orthorhombic HgCdAsBr (Pmma) | r2SCAN+rVV10, averaged at 300 K | mean hole mass: 0.51 mₑ
hexagonal Cd(OH)F (cadmium hydroxyfluoride) (P63mc) | r2SCAN+rVV10, averaged at 300 K | mean hole mass: 2.64 mₑ